{"compound": "thiospinel CuTi2S4", "space_group": "Fd-3m", "method": "DFT-r2SCAN", "highest mode slope [cm-1/GPa]": 7.1, "highest mode Gruneisen parameter": 1.77, "least Gruneisen parameter of modes from 50 cm-1": 0.2, "bulk modulus [GPa]": 100}
{"compound": "Ag₅Al₇", "space_group": "Pmm2, #25", "method": "DFT-r2SCAN", "electrons per atom (filled shells, Ag 4d)": 9.8, "band centre from the Fermi level (filled shells, Ag 4d) [eV]": -5.68, "electrons per atom (filled shells, Al 3p)": 2.3, "band centre from the Fermi level (filled shells, Al 3p) [eV]": -4.26}